Simulation summary

Y3Se2S2 (No. 12)
functional: r²SCAN+rVV10
absorption of a small sphere in water (400 to 700 nm): 3.2 μm²/μm³
absorption of a small sphere in water (700 to 1350 nm): 21 μm²/μm³

Ag4SeF2 (No. 11)
functional: r²SCAN+D3(BJ)
remark: doubtful: it includes the strain energy of another functional's geometry
formation energy: -0.68 eV per atom

GaSb(100)/ZnSnSb2(100) junction, lattice match 3
functional: r²SCAN+rVV10 with HSE06 band edges
remark: not checked against measurements
valence offset (film less substrate): -0.10 eV
conduction offset (film less substrate): 0.15 eV

KAm2F8 (C2/m)
functional: r²SCAN
formation energy: -3.69 eV per atom

Zr5AlSn2 (No. 15), neutral aluminum vacancy, 32-site supercell, all Δμ = 0 relative to the elemental phases
functional: HSE06
remark: doubtful: it includes the strain energy of another functional's geometry
formation energy: 3.95 eV

CdS (R3m), holes
functional: HSE06+SOC
highest power factor over relaxation time (300 K): 11 ×10¹⁰ W/(m K² s)
highest power factor over relaxation time (600 K): 30 ×10¹⁰ W/(m K² s)
highest power factor over relaxation time (900 K): 51 ×10¹⁰ W/(m K² s)

KSb2O4H2Te2 (R-3)
functional: HSE06
calculated least direct gap: 0.98 eV
calculated band gap with spin-orbit coupling: 0.81 eV
calculated least direct gap with spin-orbit coupling: 0.81 eV

BaAs2O6 (No. 15), arsenic vacancy, Wyckoff 4e, fractional coordinates (0, 0.69, 0.25), defect formation energy minimized over allowed chemical potentials
functional: r²SCAN with HSE06 band edges
formation energy with Fermi level at valence band top (charge +1): 3.33 eV
formation energy with Fermi level at valence band top (charge 0): 5.17 eV
formation energy with Fermi level at valence band top (charge -1): 7.77 eV
formation energy with Fermi level at valence band top (charge -2): 10.70 eV
formation energy with Fermi level at valence band top (charge -4): 17.32 eV
formation energy with Fermi level at valence band top (charge -5): 20.75 eV

Sr2In (No. 62)
functional: r²SCAN
elastic constant (C44): 15.0 GPa
elastic constant (C55): 6.7 GPa
elastic constant (C66): 16.2 GPa

MnCo2Al4 (No. 166)
functional: r²SCAN
net magnetic moment: 0.00 μB per atom

film of MoSe2(0001) on ZnPdF6(0001)
functional: r²SCAN+rVV10
work of separation: 0.466 J/m²
shortest distance across: 2.89 Å
interface dipole: -2.75 eV

Sr2RhPuO6 (No. 14)
functional: r²SCAN
electron mass (at 9° from the normal to the ab plane): 4.3 m_e
electron mass (along b): 12 m_e
electron mass (at 9° from a): 21 m_e

lanthanum vanadate (No. 88)
functional: r²SCAN
strongest infrared line: 754 cm-1
strongest infrared line's intensity: 3510 km/mol
total infrared intensity: 6527 km/mol
highest polar longitudinal frequency: 913 cm-1

FePt12Zn3 (No. 123)
functional: r²SCAN
remark: metallic, and in good metals electrons carry most of the heat
bulk over shear modulus: 2.96
longitudinal sound speed: 4.35 km/s
transverse sound speed: 2.10 km/s
mean sound speed: 2.36 km/s
Debye temperature: 286 K
minimum lattice thermal conductivity: 0.79 W/(m K)

α-quartz SiO2 (P3221)
functional: r²SCAN
formation energy: -3.02 eV per atom
experimental value: formation enthalpy -217.75 kcal/mol (α-quartz, 298 K, fluorine bomb calorimetry)

Cu14GeSi (No. 38)
functional: r²SCAN
resistivity times mean free path along worst axis: 11.8 ×10⁻¹⁶ Ω m²

NiMn2TiO6 (No. 146)
functional: PBEsol
density: 5.390 g/cm³
mean distance to the nearest neighbour: 1.900 Å
lattice constant a: 4.909 Å
lattice constant c: 13.84 Å
mean distance from the Ni site to its 6 nearest neighbours: 2.037 Å

copper aluminum telluride (No. 122)
functional: Boltzmann equation in r²SCAN
share of the lattice thermal conductivity that is tunnelling between modes at 300 K by the Boltzmann equation in r2SCAN: 1.00 %
ratio of the best direction's lattice thermal conductivity to the worst's at 300 K by the Boltzmann equation in r2SCAN: 1.01
lattice thermal conductivity in its worst direction at 300 K by the Boltzmann equation in r2SCAN: 9.71 W/(m K)
mean width of the phonons, as a share of their frequency, at 300 K by the Boltzmann equation in r2SCAN: 1.10 %
mean lattice thermal conductivity at 300 K by the Boltzmann equation in r2SCAN: 9.80 W/(m K)
mean lattice thermal conductivity in r2SCAN at 300 K in grains of 20 nm: 2.1 W/(m K)
experimental value: thermal conductivity 0.032 W/(cm K) (chalcopyrite)

Nb3AsS3 (No. 176)
functional: r²SCAN
density: 5.26 g/cm³
energy above competing phases: 55 meV/atom
cohesive energy: 5.56 eV/atom
states at Fermi level: 0.32 per eV per atom

Rh4Pd2Sn2B (I4/mmm)
functional: r²SCAN
states at Fermi level with spin-orbit coupling: 0.69 per eV per atom

CsHgTlCl6 (No. 149)
functional: PET-OMAD-S (machine-learned potential)
shear modulus (Hill average): 4.50 GPa
Young's modulus (Hill average): 12.31 GPa
elastic constant C11: 24.81 GPa
elastic constant C12: 16.25 GPa
elastic constant C13: 7.36 GPa
elastic constant C33: 29.33 GPa

a-Mg0.6Al0.4O1.2 in contact with 3C-SiC
functional: r²SCAN with hybrid band edges
remark: a learned potential made the glass; this method failed its lab check
electron barrier: 2.461 eV
hole barrier: 1.717 eV

Ga4Al (No. 12)
functional: PBEsol
mean distance from the Ga site to its 12 nearest neighbours: 2.907 Å

RbSnAlF6 (No. 1)
functional: r²SCAN
remark: doubtful
formation energy: -3.21 eV per atom

amorphous Ti62Bi17Te21 oxide
functional: r²SCAN+rVV10
remark: a learned potential made the glass
mean Born charge (Bi): 4.59 e
mean Born charge (O): -2.56 e
mean Born charge (Te): 4.40 e
mean Born charge (Ti): 5.16 e

Rb2LiCmI6 (No. 225)
functional: r²SCAN+rVV10
nearest neighbours (Li–I): 2.91 Å
nearest neighbours (Cm–I): 3.04 Å
nearest neighbours (Rb–I): 4.20 Å

TiFePd2 (No. 139)
functional: HSEsol
density of states within about 0.2 eV of the Fermi level: 0.411 states/eV per atom
spin polarisation near the Fermi level: -19.58 %
shear modulus (Hill average): 79.28 GPa
Young's modulus (Hill average): 207.9 GPa
elastic constant C11: 234.7 GPa
elastic constant C12: 162.4 GPa

TlBa7(BO3)6 (No. 148)
functional: r²SCAN
states at the Fermi level per eV per atom of its element (Tl 6s): 0.003
states at the Fermi level per eV per atom of its element (Tl 6p): 0.012
states at the Fermi level per eV per atom of its element (Ba 5d): 0.042
states at the Fermi level per eV per atom of its element (B 2p): 0.003
states at the Fermi level per eV per atom of its element (O 2p): 0.61

TiHfSSe3 (No. 156)
functional: TM
density of states within about 0.2 eV of the Fermi level: 0.128 states/eV per atom

alpha-ScO(OH) (Pnma)
functional: r²SCAN shifted to the HSE06 gap
refractive index at long wavelengths: 1.84
electronic permittivity: 3.39
refractive index at 589 nm: 1.87
birefringence at long wavelengths: 0.047
birefringence at 589 nm: 0.050
Abbe number: 47

film of ScS(100) on Cs2S3(010)
functional: r²SCAN+rVV10
shortest distance across: 2.31 Å
interface dipole: 1.21 eV

C22H18Ag4N4O8 (No. 2)
functional: r²SCAN+rVV10 shifted to the HSE06 gap
onset of direct absorption at 1 per μm: 3.11 eV
calculated onset above band gap: 0.04 eV
onset of direct absorption at 10 per μm: 3.95 eV
direct absorption at 589 nm: 0.00 per μm
efficiency of an ideal solar cell 0.5 μm thick by direct absorption: 3.2 %